DFT results

Crystal & Space group & Method & Spectral reflectance R(λ) at 450 nm [%] & Spectral reflectance R(λ) at 550 nm [%] & Spectral reflectance R(λ) at 633 nm [%] & Spectral reflectance R(λ) at 650 nm [%] \\
\hline
full-Heusler Rh$_2$MnSb & No. 225 & r²SCAN & 38 & 40 & 41 & 41 \\
TiTa$_2$Nb & No. 123 & r²SCAN & 45 & 40 & 59 & 64 \\
Ca$_3$YS$_4$ & No. 65 & r²SCAN & 10 & 6 & 3 & 2 \\
SrLaTe$_2$ & No. 164 & r2SCAN+rVV10 & 18 & 12 & 14 & 14 \\